Simulation summary

PtPdCoFe3 (P2/m, monoclinic), (1+1) SL
functional: vdW-DF2
magnetization M: 1.7 μ_B/atom

Fr2RuCl6 (Fm-3m)
functional: r²SCAN+rVV10
magnetization M: 0.2 μ_B/atom

FeFr3F6 (Fm-3m, cubic)
functional: r²SCAN+U
magnetization M: 0.0 μ_B/atom

TiPb15O17 (Pmm2, orthorhombic)
functional: r²SCAN+rVV10
magnetization M: 0.0 μ_B/atom

La2Cu2Ti3O10 (Cmce)
functional: HSE06
magnetization M: 0.0 μ_B/atom

Cu2ScO4 (I4_1/a, tetragonal), using the GdCu2O4 cell parameters
functional: r2SCAN
magnetization M: 0.1 μ_B/atom

Bi2CoTiO6 (P21/c)
functional: r²SCAN+U
magnetization M: 0.0 μ_B/atom

V5Mn3Mg17O25 (Cm, monoclinic)
functional: r²SCAN+U
magnetization M: 0.0 μ_B/atom

manganosite (MnO)
functional: vdW-DF2
remark: in its own antiferromagnetic order
magnetization M: 0.0 μ_B/atom

Al3ZnSr2 (Cm, monoclinic)
functional: r2SCAN
magnetization M: 0.0 μ_B/atom

Cs2Np3O14Se2 (P-1, triclinic)
functional: r2SCAN
magnetization M: 0.0 μ_B/atom

CuPd6Co2 (P-6m2, hexagonal)
functional: r2SCAN
magnetization M: 0.0 μ_B/atom

Fe2RuBa3Se9 (P-3m1, trigonal)
functional: r2SCAN
magnetization M: 0.8 μ_B/atom

Ba2CePaSb4 (P2/m)
functional: r²SCAN+rVV10
magnetization M: 0.0 μ_B/atom

GaCuMgBa (R3m, rhombohedral)
functional: r2SCAN
magnetization M: 0.0 μ_B/atom

ordered Cu2Se2.5S0.5 (Pmmn, orthorhombic)
functional: r2SCAN
magnetization M: 0.0 μ_B/atom